Computed values

Crystal & Symmetry & Functional & Isochoric heat capacity C_V at T = 50 K [J/(mol K)] & Isochoric heat capacity C_V at T = 100 K [J/(mol K)] & Isochoric heat capacity C_V at T = 200 K [J/(mol K)] & Isochoric heat capacity C_V at T = 298 K [J/(mol K)] & Isochoric heat capacity C_V at T = 600 K [J/(mol K)] & Isochoric heat capacity C_V at T = 1000 K [J/(mol K)] \\
\hline
CrSbTe & P2₁3, no. 198 & r2SCAN & 26.1 & 51.9 & 67.5 & 71.4 & 73.8 & 74.4 \\
CaCrO(PO₄) & C2/c, no. 15 & r2SCAN+U & 14.4 & 49.6 & 103.2 & 135.2 & 176.0 & 189.6 \\
Rb₆Si₂O₇ & P2₁/c, no. 14 & r2SCAN & 116 & 194 & 262 & 300 & 346 & 363 \\
Nb3Te4 & P63/m & r2SCAN+rVV10 & 58.8 & 120.4 & 157.5 & 166.6 & 172.2 & 173.6 \\
Sr₃Ga₃Ge₂NbO₁₄ & P321, no. 150 & r2SCAN & 83 & 205 & 352 & 435 & 529 & 557 \\
Mn3PtS8 & R-3m & r2SCAN+rVV10 & 44 & 126 & 228 & 263 & 289 & 295 \\
NaAgZr₂F₁₁ & P-1, no. 2 & r2SCAN & 87 & 178 & 276 & 320 & 358 & 368 \\
MgGaCrS₄ & Imma, no. 74 & r2SCAN & 24.5 & 76.3 & 134.4 & 154.0 & 169.4 & 172.9 \\
W3MoSe8 & P-6m2 & r2SCAN+rVV10 & 62 & 164 & 252 & 276 & 293 & 298 \\
AgCrSnS₄ & Imma, no. 74 & r2SCAN & 39.2 & 88.2 & 140.7 & 157.5 & 170.1 & 172.9 \\
Zr₃Ni₄Sb₂As₂ & I-42m, no. 121 & r2SCAN & 60 & 164 & 238 & 256 & 270 & 273 \\
Cu₂ZnF₈ & P2₁/c, no. 14 & r2SCAN & 51 & 113 & 188 & 224 & 260 & 268 \\